First-principles data

LuLaCa₄Ge₂N₂ (P4/mmm), 1/1 SL
functional: HSE06
theoretical E_gap: 0.00 eV

KPuSn2F8 (P-1)
functional: HSE06
theoretical E_gap: 3.64 eV

KVOF4 (P21/c)
functional: HSE06
theoretical E_gap: 5.44 eV

UNiAs2 (P4/nmm)
functional: HSE06
theoretical E_gap: 0.00 eV

SnNaKBr₆ (P-31c)
functional: r2SCAN+rVV10
theoretical E_gap: 2.42 eV

PdSr₃Ge₃ (C2/m)
functional: r2SCAN
theoretical E_gap: 0.00 eV

BeHg4S5 (I-4)
functional: r2SCAN
theoretical E_gap: 0.60 eV

SrP₆ (Fddd)
functional: PBEsol+D3(BJ)
theoretical E_gap: 0.00 eV